trigonal ordered Na0.5Li0.5BeSb in P-3m1, trigonal, +2.4% uniaxial strain parallel to [11-20]
functional: DFT-PBEsol
strain energy E_s: 3.476 meV atom⁻¹
longitudinal stress in uniaxial tension (+) or compression (−): 2.341 GPa

zinc-blende BeTe, -0.75% uniaxial strain parallel to [001]
functional: TM
strain energy E_s: 0.296 meV atom⁻¹
longitudinal stress in uniaxial tension (+) or compression (−): -0.567 GPa

27R-SiC in R3m, rhombohedral, +1.5% uniaxial strain parallel to [1-100]
functional: SOGGA
strain energy E_s: 3.270 meV atom⁻¹
longitudinal stress in uniaxial tension (+) or compression (−): 6.851 GPa

hexagonal Hf5Ge3 (hafnium germanide) in P63/mcm, hexagonal, (0001) in-plane biaxial strain of -1%
functional: PET-OMat-S (machine-learned potential)
strain energy E_s: 3.886 meV atom⁻¹
average in-plane stress (tensile positive): -3.329 GPa

trigonal CsPbInCl6 (cesium lead indium chloride) in P312, trigonal, -0.8% uniaxial strain parallel to [11-20]
functional: MACE-MPA-0 (machine-learned potential)
strain energy E_s: 0.092 meV atom⁻¹
longitudinal stress in uniaxial tension (+) or compression (−): -0.091 GPa

Y2ScInN4 in P4/mmm, -1.5% biaxial strain in the (001) plane, other dimensions held
functional: BEEF-vdW
strain energy E_s: 7.988 meV atom⁻¹
average in-plane stress (tensile positive): -6.279 GPa

tetragonal BaAg2Br8 (barium silver bromide) in I422, tetragonal, -1% uniaxial strain parallel to [110]
functional: DFT-PBEsol
strain energy E_s: 0.230 meV atom⁻¹
longitudinal stress in uniaxial tension (+) or compression (−): -0.244 GPa

orthorhombic Sr2HfS4 (strontium hafnium sulfide) in Pbam, orthorhombic, -0.5% uniaxial strain parallel to [010]
functional: DFT-r2SCAN
strain energy E_s: 0.096 meV atom⁻¹
longitudinal stress in uniaxial tension (+) or compression (−): -0.254 GPa